First-principles data

formula, symmetry, case, theory, result
Rb2UBrCl6, P1, -, r2SCAN+U, site moments (U) 1.13 μB
Pt2CuAl, P4/mmm, -, r2SCAN, resistivity at 300 K (a) 12 μΩ cm; resistivity at 300 K (c) 9.1 μΩ cm
R-3m Ba2NF(10-14) on I4/mmm Sr2ZnN2(001), -, -, r2SCAN+rVV10, work of separation 1.22 J/m²; shortest distance across 2.53 Å; interface dipole 1.21 eV
BaAg2GeSe4, I222, -, r2SCAN+rVV10, electron mass (along c) 0.37 m_e; electron mass (along a) 0.45 m_e; electron mass (along b) 0.53 m_e
La3Pt2Cu4, C2/m, -, r2SCAN, colour CIELAB (L*) 72; colour CIELAB (a*) -1; colour CIELAB (b*) -6; colour CIELAB (C*) 6
InGaAlSb3, Cm, -3% uniaxial strain parallel to [001], PBEsol, "energy relative to the unstrained cell 4.102 meV/atom; uniaxial stress, positive in tension -1.381 GPa"
AgZnPO4, P21, "interstitial H, in equilibrium with the phases into which the crystal would decompose", r2SCAN with HSE06 band edges, formation energy with Fermi level at valence band top (charge +1) -0.86 eV; formation energy with Fermi level at valence band top (charge 0) 2.81 eV; formation energy with Fermi level at valence band top (charge -1) 5.01 eV
Nb4GeB2As, P-6m2, -, r2SCAN, states at the Fermi level 0.38 per eV per atom